Computed values

Task: estimate the r²SCAN result for NaAlHfO4 (space group I-4).
Answer: formation energy -3.1 eV/atom

Q: What does r2SCAN+U give for YNiWO₆ (space group Pna2₁)?
A: The formation energy is -2.4 eV/atom.

Task: estimate the r²SCAN result for In3Ga2As2Sb3 (space group R3m).
Answer: formation energy -0.3 eV/atom

Task: estimate the r²SCAN result for Fe₅GeSi₄ (space group P3̄m1).
Answer: formation energy -0.1 eV/atom